Calculated properties

- In6Se5S (P3m1): HSE06+D3(BJ) computed smallest direct gap 1.197 eV